{"compound": "Y3ScZn4", "space_group": "R-3m, rhombohedral", "method": "r2SCAN", "wavelength (dip in reflectance) [nm]": 480, "reflectance (dip in reflectance) [%]": 46}
{"compound": "Y2Rh2In", "space_group": "Immm, orthorhombic", "system": "(001)-oriented surface, Y-terminated, with Rh2In beneath", "method": "r2SCAN", "outer atoms move out from slab middle (Y) [Å]": -0.26}
{"compound": "TaO2(100) on a FeNi3(111) substrate", "method": "r2SCAN+rVV10", "work of separation [J/m²]": 1.95, "shortest distance across [Å]": 1.97, "contact potential [eV]": -0.60}
{"compound": "Ru3IrO8", "space_group": "Immm, orthorhombic", "method": "r2SCAN", "interband ε2 (3 eV)": 5.1, "interband ε2 (5 eV)": 5.3}
{"compound": "BaMgCd", "space_group": "P-6m2, hexagonal", "system": "lattice fixed to that of BaMgAg", "method": "r2SCAN", "mean distance to the nearest neighbour [Å]": 3.130, "mean distance from the Cd site to its 3 nearest neighbours [Å]": 2.841}
{"compound": "Hf2N", "space_group": "Pnnm, orthorhombic", "system": "(111)-oriented surface", "method": "r2SCAN+rVV10", "work function [eV]": 4.10}
{"compound": "Mg4Rh2Bi5", "space_group": "P2/m", "method": "r2SCAN", "unscreened plasma energy of free electrons [eV]": 5.65, "least unscreened plasma energy over polarisations [eV]": 3.30, "lowest plasmon [eV]": 13.77, "plasmonic quality −ε1/ε2 at 633 nm": 0.72, "sunlight absorbed by an opaque piece [%]": 29, "daylight through a 10 nm film [%]": 27}
{"compound": "YPt2In", "space_group": "P63/mmc, hexagonal", "method": "r2SCAN", "states at Fermi level with spin-orbit coupling [per eV per atom]": 0.56}
{"compound": "ordered In0.25Al0.75As", "space_group": "P-43m, cubic", "system": "Zn-for-In substitution (Zn_In)", "method": "a hydrogen-like model (on r2SCAN's band mass)", "remark": "a hydrogen-like estimate", "defect's acceptor level, above the valence-band top [eV]": 0.09, "defect's deepest level, from the nearer band edge [eV]": 0.09}
{"compound": "Pt/InAs(110) metal-semiconductor junction", "method": "r2SCAN", "interface energy [J/m²]": -0.27}
{"compound": "PbTe(110)/Ge(110) junction, coincidence cell 2", "experiment": "the interface of Ge with PbTe: valence band offset 0.35 eV (in size, (110) face, amorphous Ge overlayer, staggered gaps, photoemission)", "method": "r2SCAN+rVV10 with HSE06 band edges", "valence offset (film less substrate) [eV]": -0.617, "conduction offset (film less substrate) [eV]": -0.903}
{"compound": "VGaAl", "space_group": "I4/mmm, tetragonal", "method": "r2SCAN", "mean Bader basin volume (V) [Å³]": 12.2, "mean Bader basin volume (Ga) [Å³]": 22.5, "mean Bader basin volume (Al) [Å³]": 10.9}
{"compound": "ZnIn2GeAs2P2", "space_group": "Fmm2, orthorhombic", "system": "1/1 SL", "method": "HSE06", "density [g/cm³]": 4.995, "mean distance to the nearest neighbour [Å]": 2.436, "lattice constant a [Å]": 8.153, "lattice constant b [Å]": 8.201, "lattice constant c [Å]": 11.52, "mean distance from As to its 4 nearest neighbours [Å]": 2.534}
{"compound": "ScPdAl3", "space_group": "Pnma", "method": "r2SCAN", "formation energy [eV per atom]": -0.63}
{"compound": "La3NiWO6S3", "space_group": "P63/m, hexagonal", "system": "(11-20)-oriented surface, terminated by a half-occupied layer of La, with S beneath", "method": "r2SCAN", "work function [eV]": 3.57}
{"compound": "MgMo3S4", "space_group": "P-1, triclinic", "system": "H interstitial defect (H_i)", "method": "r2SCAN with HSE06 band edges", "zero phonon line (hole capture at charge -1) [eV]": 1.27, "relaxation energy (hole capture at charge -1) [eV]": 0.36, "emission peak if radiative (hole capture at charge -1) [eV]": 0.91, "emission width at 300 K (hole capture at charge -1) [eV]": 0.34}
{"compound": "Ba2Ca3Au2", "space_group": "C2/m, monoclinic", "method": "r2SCAN", "elastic constant (C44) [GPa]": 13.6, "elastic constant (C55) [GPa]": 10.4, "elastic constant (C66) [GPa]": 13.2, "elastic constant (C15) [GPa]": 2.3, "elastic constant (C25) [GPa]": -0.2, "elastic constant (C35) [GPa]": 0.3}
{"compound": "non-crystalline SiN (atomic ratio Si:N = 64:36, density 2.577 g/cm³)", "method": "r2SCAN+rVV10", "remark": "a learned potential made the glass", "Young's modulus [GPa]": 165, "mean coordination": 3.59, "mean bond length [Å]": 1.999, "formation energy [eV/atom]": -0.526, "pressure [GPa]": -1.9}
{"compound": "Ca2SiB2O7", "space_group": "P-421m", "system": "B vacancy, in the growth that favours it most", "method": "r2SCAN with HSE06 band edges", "remark": "further charges may be stable", "formation energy with Fermi level at valence band top (charge -3) [eV]": 13.59}
{"compound": "InSe(0001) (P63/mmc) on a KErTe2(0001) substrate", "method": "r2SCAN+rVV10", "work of separation [J/m²]": 0.233, "shortest distance across [Å]": 3.22, "interface dipole [eV]": 2.14}
{"compound": "C15H16O4S", "space_group": "P-1, triclinic", "method": "r2SCAN+rVV10 shifted to the HSE06 gap", "onset of direct absorption at 1 per μm [eV]": 4.07, "calculated onset above band gap [eV]": 0.03, "onset of direct absorption at 10 per μm [eV]": 4.69, "direct absorption at 589 nm [per μm]": 0.00, "efficiency of an ideal solar cell 0.5 μm thick by direct absorption [%]": 0.0}
{"compound": "MgZrCuZn", "space_group": "F-43m", "method": "r2SCAN", "remark": "metallic, and in good metals electrons carry most of the heat", "bulk over shear modulus": 1.86, "longitudinal sound speed [km/s]": 5.31, "transverse sound speed [km/s]": 2.97, "mean sound speed [km/s]": 3.31, "Debye temperature [K]": 386, "minimum lattice thermal conductivity [W/(m K)]": 0.96}
{"compound": "C28H20N2O4", "space_group": "P-1, triclinic", "method": "r2SCAN+rVV10", "field gradient Vzz (N) [×10²¹ V/m²]": -10.1, "field gradient's asymmetry (N)": 0.11, "quadrupole coupling size (N) [MHz]": 4.99, "highest NQR line (N) [MHz]": 3.88}
{"compound": "Yb2ZnSe4", "space_group": "Fd-3m, cubic", "method": "HSE06", "calculated least direct gap [eV]": 1.21}